Calculated properties

SevenNet-0 (machine-learned potential) predicts that Pd₂V (Immm) has a cell volume V (6 atoms) of 87.38 Å³ and a volume per atom of 14.56 Å³.